Computed values

compound & symmetry & method & result \\
\hline
NbCoNi3Ag & R3m & LDA & cell volume (hexagonal axes, 18 atoms) 213.5 Å³ \\
NbRuAl$_{2}$ & P4/mmm & HSE06 & unit cell volume 59.44 Å³; number of formula units Z 1 \\
Ga$_{2}$PAs & C2/m & MACE-MPA-0 (machine-learned potential) & unit-cell volume 354.3 Å³; number of atoms in the cell 16 \\
BST50 & Amm2 & MACE-MPA-0 (machine-learned potential) & volume of the conventional unit cell 257.6 Å³; number of atoms in the cell 20 \\